Computed values

| formula | space group | method | calculated energy band gap [eV] |
|---|---|---|---|
| CuH10C10P2O2I | C2 | HSE06 hybrid DFT | 3.01 |